Computed values

Ac6MoO12 (R-3) was studied in r2SCAN meta-GGA, where its energy above hull equals 31 meV/atom, its cohesive energy equals 6.57 eV/atom, its density equals 8.20 g/cm³ and its formation energy with spin-orbit coupling equals -3.362 eV/atom.

Within r2SCAN+rVV10, NiPd2Se6 (C2/m) is found to have a mean interband ε2 from 800 to 2500 nm of 21.

Ti3S (R-3c) was studied in DFT (PBEsol), where its density of states within about 0.2 eV of the Fermi level equals 0.978 states/eV per atom, its shear modulus (Hill average) equals 30.72 GPa, its Young's modulus (Hill average) equals 85.29 GPa, its elastic constant C11 equals 195.0 GPa, its elastic constant C12 equals 98.49 GPa and its elastic constant C13 equals 99.21 GPa.

Within PBEsol+DMFT at 600 K with a fixed double counting, La2CuFeO6 (P21/c) (double counting: fixed, kelvin: 600) is found to have a magnetic ions' share of the states at the poorer edge of the gap by DMFT, taken as 0 if there is no gap or a wide band sets it of 0.00 %.

Within DD-RSH-CAM, germanium incorporated on the arsenic sublattice in rhodium diarsenide (P21/c) (site 4e at 0.16 0.13 0.82) is found to have a transition level above valence band (0/-1) of 0.00 eV and a transition level below conduction band (0/-1) of 0.50 eV.

Within r2SCAN+rVV10 with HSE06 band edges, hydrogen in an interstitial position in YGaS3 (Ama2) (in the growth that favours it most) is found to have a formation energy with Fermi level at valence band top (charge +1) of -0.52 eV and a formation energy with Fermi level at valence band top (charge -1) of 3.56 eV.

Within r2SCAN meta-GGA, calcium indium oxide(311) (Fd-3m) (terminated by half a plane of In over 3 O) is found to have a filled surface states above valence top of 0.80 eV, an empty surface states below conduction bottom of 1.12 eV and a tensile surface stress averaged over directions of 1.1 N/m.

Within r2SCAN meta-GGA, the (210) surface of BaCu2S2 (Pnma) (ending in S over S and Ba) is found to have a surface energy of 0.57 J/m2.

Within r2SCAN meta-GGA, Ti5S8(001) (C2/m) (slab: large) is found to have an adsorption energy of Cl by r2SCAN of -2.33 eV, an adsorption energy of OH by r2SCAN of -1.96 eV and an adsorption energy of Cl less that of OH by r2SCAN of -0.37 eV.

Within r2SCAN meta-GGA, Y2Au4Zn5 (Fmmm) is found to have a states at the Fermi level per eV per atom of its element (Y 4d) of 0.66, a states at the Fermi level per eV per atom of its element (Au 5d) of 0.036 and a states at the Fermi level per eV per atom of its element (Zn 3d) of 0.005.

CsBa2Au2Bi (P-3m1) was studied in r2SCAN+rVV10, where its shear modulus equals 16 GPa and its Young's modulus equals 40 GPa.

Within r2SCAN meta-GGA, W2Mn4Al3C3 (C2/c) is found to have a net moment of 0.00 μB/atom.